Computed values

At the r²SCAN shifted to the HSE06 gap level, Mg$_2$PH (R$\bar{3}$m) shows an onset of direct absorption at 1 per μm of 3.62 eV, a calculated onset above band gap of 0.94 eV, an onset of direct absorption at 10 per μm of 4.02 eV, a direct absorption at 589 nm of 0.00 per μm and an efficiency of an ideal solar cell 0.5 μm thick by direct absorption of 0.6 %. According to r²SCAN+rVV10 shifted to the HSE06 gap, NaSrPS$_4$ (P2$_1$/m) has an onset of direct absorption at 1 per μm of 4.04 eV, a calculated onset above band gap of 0.59 eV, an onset of direct absorption at 10 per μm of 4.63 eV, a direct absorption at 589 nm of 0.00 per μm and an efficiency of an ideal solar cell 0.5 μm thick by direct absorption of 0.1 %. At the r²SCAN+rVV10 shifted to the HSE06 gap level, Cs$_2$CdZrS$_4$ (Fddd) shows an onset of direct absorption at 1 per μm of 4.31 eV, a calculated onset above band gap of 0.36 eV, an onset of direct absorption at 10 per μm of 4.42 eV, a direct absorption at 589 nm of 0.00 per μm and an efficiency of an ideal solar cell 0.5 μm thick by direct absorption of 0.0 %. According to r²SCAN shifted to the HSE06 gap, BaAcTcN4 (barium actinium technetium nitride) (P21/m, No. 11) has an onset of direct absorption at 1 per μm of 2.94 eV, a calculated onset above band gap of 0.16 eV, an onset of direct absorption at 10 per μm of 3.41 eV, a direct absorption at 589 nm of 0.00 per μm and an efficiency of an ideal solar cell 0.5 μm thick by direct absorption of 4.8 %. According to r²SCAN shifted to the HSE06 gap, Sc$_{11}$Nb$_3$O$_{24}$ (P1) has an onset of direct absorption at 1 per μm of 4.91 eV, a calculated onset above band gap of 0.11 eV, an onset of direct absorption at 10 per μm of 5.15 eV, a direct absorption at 589 nm of 0.00 per μm and an efficiency of an ideal solar cell 0.5 μm thick by direct absorption of 0.0 %. According to r²SCAN shifted to the HSE06 gap, Cs4RbK3F8 (R-3m) has an onset of direct absorption at 1 per μm of 7.79 eV, a calculated onset above band gap of 0.26 eV, an onset of direct absorption at 10 per μm of 8.50 eV, a direct absorption at 589 nm of 0.00 per μm and an efficiency of an ideal solar cell 0.5 μm thick by direct absorption of 0.0 %. At the r²SCAN+rVV10 shifted to the HSE06 gap level, C$_{14}$H$_8$ClCuN$_5$O$_4$ (Cc) shows an onset of direct absorption at 1 per μm of 3.52 eV, a calculated onset above band gap of 0.04 eV, an onset of direct absorption at 10 per μm of 4.63 eV, a direct absorption at 589 nm of 0.00 per μm and an efficiency of an ideal solar cell 0.5 μm thick by direct absorption of 0.9 %. At the r²SCAN shifted to the HSE06 gap level, YAcGeO$_5$ (C2/c) shows an onset of direct absorption at 1 per μm of 5.30 eV, a calculated onset above band gap of 0.33 eV, an onset of direct absorption at 10 per μm of 6.68 eV, a direct absorption at 589 nm of 0.00 per μm and an efficiency of an ideal solar cell 0.5 μm thick by direct absorption of 0.0 %. At the r²SCAN+U shifted to the HSE06 gap level, KU(BO$_3$)$_2$ (R$\bar{3}$) shows an onset of direct absorption at 1 per μm of 5.05 eV, a calculated onset above band gap of 1.20 eV, an onset of direct absorption at 10 per μm of 5.18 eV, a direct absorption at 589 nm of 0.00 per μm and an efficiency of an ideal solar cell 0.5 μm thick by direct absorption of 0.0 %. At the r²SCAN+rVV10 shifted to the HSE06 gap level, C$_9$H$_6$O$_8$Pb$_2$ (P$\bar{1}$) shows an onset of direct absorption at 1 per μm of 4.20 eV, a calculated onset above band gap of 0.05 eV, an onset of direct absorption at 10 per μm of 4.45 eV, a direct absorption at 589 nm of 0.00 per μm and an efficiency of an ideal solar cell 0.5 μm thick by direct absorption of 0.0 %. According to r²SCAN+rVV10 shifted to the HSE06 gap, C$_{10}$H$_{18}$N$_2$O$_7$ (Pc) has an onset of direct absorption at 1 per μm of 6.80 eV, a calculated onset above band gap of 0.11 eV, an onset of direct absorption at 10 per μm of 7.51 eV, a direct absorption at 589 nm of 0.00 per μm and an efficiency of an ideal solar cell 0.5 μm thick by direct absorption of 0.0 %. According to r²SCAN shifted to the HSE06 gap, RbPaO$_2$S (P4mm) has an onset of direct absorption at 1 per μm of 3.46 eV, a calculated onset above band gap of 0.03 eV, an onset of direct absorption at 10 per μm of 3.66 eV, a direct absorption at 589 nm of 0.00 per μm and an efficiency of an ideal solar cell 0.5 μm thick by direct absorption of 1.4 %. According to r²SCAN+U shifted to the HSE06 gap, Li$_2$MnF$_4$ (P4$_3$22) has an onset of direct absorption at 1 per μm of 6.41 eV, a calculated onset above band gap of 1.03 eV, an onset of direct absorption at 10 per μm of 9.25 eV, a direct absorption at 589 nm of 0.00 per μm and an efficiency of an ideal solar cell 0.5 μm thick by direct absorption of 0.0 %. At the r²SCAN+U shifted to the HSE06 gap level, Mg2MnWO6 (R3) shows an onset of direct absorption at 1 per μm of 3.29 eV, a calculated onset above band gap of 0.05 eV, an onset of direct absorption at 10 per μm of 3.45 eV, a direct absorption at 589 nm of 0.00 per μm and an efficiency of an ideal solar cell 0.5 μm thick by direct absorption of 2.2 %. At the r²SCAN shifted to the HSE06 gap level, Na$_2$ZnBe$_2$O$_4$ (C2/m) shows an onset of direct absorption at 1 per μm of 5.66 eV, a calculated onset above band gap of 1.46 eV, an onset of direct absorption at 10 per μm of 6.26 eV, a direct absorption at 589 nm of 0.00 per μm and an efficiency of an ideal solar cell 0.5 μm thick by direct absorption of 0.0 %. According to r²SCAN+rVV10 shifted to the HSE06 gap, (AsCl$_3$)$_3$(Cl$_2$) (Cm) has an onset of direct absorption at 1 per μm of 3.87 eV, a calculated onset above band gap of 0.03 eV, an onset of direct absorption at 10 per μm of 5.47 eV, a direct absorption at 589 nm of 0.00 per μm and an efficiency of an ideal solar cell 0.5 μm thick by direct absorption of 0.1 %. According to r²SCAN+rVV10 shifted to the HSE06 gap, Rb2NbSCl5 (I4mm) has an onset of direct absorption at 1 per μm of 3.44 eV, a calculated onset above band gap of 0.55 eV, an onset of direct absorption at 10 per μm of 3.67 eV, a direct absorption at 589 nm of 0.00 per μm and an efficiency of an ideal solar cell 0.5 μm thick by direct absorption of 1.9 %. According to r²SCAN+rVV10 shifted to the HSE06 gap, potassium palladium(II) chloride (K$_2$PdCl$_4$) (P4/mmm) has an onset of direct absorption at 1 per μm of 4.58 eV, a calculated onset above band gap of 1.49 eV, an onset of direct absorption at 10 per μm of 4.71 eV, a direct absorption at 589 nm of 0.00 per μm and an efficiency of an ideal solar cell 0.5 μm thick by direct absorption of 0.2 %. According to r²SCAN+rVV10 shifted to the HSE06 gap, TbYH$_2$I$_4$ (P$\bar{6}$m2) (remark: 4f levels left out) has an onset of direct absorption at 1 per μm of 4.02 eV, a calculated onset above band gap of 0.40 eV, an onset of direct absorption at 10 per μm of 4.12 eV, a direct absorption at 589 nm of 0.00 per μm and an efficiency of an ideal solar cell 0.5 μm thick by direct absorption of 0.0 %. At the r²SCAN+rVV10 shifted to the HSE06 gap level, K$_2$NaRhCl$_6$ (P$\bar{3}$m1) shows an onset of direct absorption at 1 per μm of 3.69 eV, a calculated onset above band gap of 0.27 eV, an onset of direct absorption at 10 per μm of 4.89 eV, a direct absorption at 589 nm of 0.00 per μm and an efficiency of an ideal solar cell 0.5 μm thick by direct absorption of 0.7 %. According to r²SCAN shifted to the HSE06 gap, NaAcBe$_2$H$_8$ (P$\bar{3}$) has an onset of direct absorption at 1 per μm of 5.01 eV, a calculated onset above band gap of 0.04 eV, an onset of direct absorption at 10 per μm of 5.19 eV, a direct absorption at 589 nm of 0.00 per μm and an efficiency of an ideal solar cell 0.5 μm thick by direct absorption of 0.0 %. According to r²SCAN+rVV10 shifted to the HSE06 gap, C$_7$H$_{12}$N$_4$O$_3$S (P2$_1$) has an onset of direct absorption at 1 per μm of 4.39 eV, a calculated onset above band gap of 0.17 eV, an onset of direct absorption at 10 per μm of 4.60 eV, a direct absorption at 589 nm of 0.00 per μm and an efficiency of an ideal solar cell 0.5 μm thick by direct absorption of 0.0 %. At the r²SCAN+rVV10 shifted to the HSE06 gap level, K3Sm2ErSe6 (potassium samarium erbium selenide) (C2/m, No. 12) (remark: 4f levels left out) shows an onset of direct absorption at 1 per μm of 3.40 eV, a calculated onset above band gap of 0.73 eV, an onset of direct absorption at 10 per μm of 3.52 eV, a direct absorption at 589 nm of 0.00 per μm and an efficiency of an ideal solar cell 0.5 μm thick by direct absorption of 1.4 %. According to r²SCAN shifted to the HSE06 gap, RbLiNpO$_3$ (Cmcm) has an onset of direct absorption at 1 per μm of 2.98 eV, a calculated onset above band gap of 0.06 eV, an onset of direct absorption at 10 per μm of 3.05 eV, a direct absorption at 589 nm of 0.00 per μm and an efficiency of an ideal solar cell 0.5 μm thick by direct absorption of 4.9 %. At the r²SCAN+rVV10 shifted to the HSE06 gap level, Ag3(PF6)F2 (C222) shows an onset of direct absorption at 1 per μm of 3.35 eV, a calculated onset above band gap of 0.11 eV, an onset of direct absorption at 10 per μm of 5.74 eV, a direct absorption at 589 nm of 0.00 per μm and an efficiency of an ideal solar cell 0.5 μm thick by direct absorption of 1.9 %. According to r²SCAN+rVV10 shifted to the HSE06 gap, C$_{12}$H$_{11}$ClO$_4$S (P$\bar{1}$) has an onset of direct absorption at 1 per μm of 4.43 eV, a calculated onset above band gap of 0.12 eV, an onset of direct absorption at 10 per μm of 4.73 eV, a direct absorption at 589 nm of 0.00 per μm and an efficiency of an ideal solar cell 0.5 μm thick by direct absorption of 0.0 %. At the r²SCAN shifted to the HSE06 gap level, CsLi4NbO5 (P-1) shows an onset of direct absorption at 1 per μm of 5.59 eV, a calculated onset above band gap of 0.33 eV, an onset of direct absorption at 10 per μm of 5.86 eV, a direct absorption at 589 nm of 0.00 per μm and an efficiency of an ideal solar cell 0.5 μm thick by direct absorption of 0.0 %. At the r²SCAN shifted to the HSE06 gap level, yttrium dioxycarbonate (Y$_2$O$_2$(CO$_3$)) (C2/c) shows an onset of direct absorption at 1 per μm of 6.57 eV, a calculated onset above band gap of 0.40 eV, an onset of direct absorption at 10 per μm of 7.24 eV, a direct absorption at 589 nm of 0.00 per μm and an efficiency of an ideal solar cell 0.5 μm thick by direct absorption of 0.0 %. According to r²SCAN shifted to the HSE06 gap, tellurium(IV) oxide (TeO$_2$) (P$\bar{1}$) has an onset of direct absorption at 1 per μm of 3.94 eV, a calculated onset above band gap of 0.13 eV, an onset of direct absorption at 10 per μm of 4.27 eV, a direct absorption at 589 nm of 0.00 per μm and an efficiency of an ideal solar cell 0.5 μm thick by direct absorption of 0.1 %. According to r²SCAN+rVV10 shifted to the HSE06 gap, RbLi2PuI6 (rubidium lithium plutonium iodide) (R3, No. 146) has an onset of direct absorption at 1 per μm of 3.13 eV, a calculated onset above band gap of 0.38 eV, an onset of direct absorption at 10 per μm of 5.08 eV, a direct absorption at 589 nm of 0.00 per μm and an efficiency of an ideal solar cell 0.5 μm thick by direct absorption of 2.8 %. At the r²SCAN shifted to the HSE06 gap level, Li$_2$PdF$_4$ (P2$_1$/c) shows an onset of direct absorption at 1 per μm of 4.20 eV, a calculated onset above band gap of 1.24 eV, an onset of direct absorption at 10 per μm of 4.56 eV, a direct absorption at 589 nm of 0.00 per μm and an efficiency of an ideal solar cell 0.5 μm thick by direct absorption of 1.8 %. According to r²SCAN+rVV10 shifted to the HSE06 gap, Sr2HfS4 (P21/m) has an onset of direct absorption at 1 per μm of 3.77 eV, a calculated onset above band gap of 0.40 eV, an onset of direct absorption at 10 per μm of 4.19 eV, a direct absorption at 589 nm of 0.00 per μm and an efficiency of an ideal solar cell 0.5 μm thick by direct absorption of 0.4 %.